First-principles data

Q: What does GGA-PBEsol give for NiCu (Pnma)?
A: The magnetic moment per formula unit is 0.15 μB.

Task: estimate the r2SCAN+U result for inverse spinel cobalt gallate (Imma) (remark: in its own antiferromagnetic order).
Answer: magnetic moment 0.00 μB per formula unit

Task: estimate the r2SCAN+rVV10 result for NdPb5Sb4 (R-3m) (remark: 4f moments left out).
Answer: total spin moment 0.00 μB/formula unit

Task: estimate the r²SCAN result for perovskite potassium vanadium trifluoride (Pm-3m).
Answer: total spin moment 0.00 μB/formula unit

Task: estimate the HSE result for Pr2C2Te (C2/c) (remark: 4f moments left out).
Answer: magnetic moment 0.00 μB per formula unit

Task: estimate the r²SCAN result for MnPtNi₆ (Pmm2) (remark: another spin order may be lower).
Answer: total spin moment per formula unit 8.46 μB

Q: What does r²SCAN give for HfZrTc (I4mm) (remark: the magnetic order is undecided)?
A: The net magnetic moment is 0.00 μB per formula unit.

Task: estimate the GGA-PBEsol result for SrPdF₄ (I4/mcm).
Answer: net moment per formula unit 0.00 μB

Task: estimate the r²SCAN result for Ra₂BaUO₆ (P1).
Answer: total magnetic moment 0.00 μB per formula unit

Q: What does r2SCAN+rVV10 give for Mg₁₀Sb₂Te₇ (R-3m)?
A: The total magnetic moment per formula unit is 0.00 μB.

Q: What does GGA-PBE give for Nb₂MoB₈ (C2/m)?
A: The magnetic moment is 0.00 μB/formula unit.

Task: estimate the r2SCAN+U result for Li₃Ni₅OF₁₁ (P1).
Answer: total magnetic moment 6.0 μB/formula unit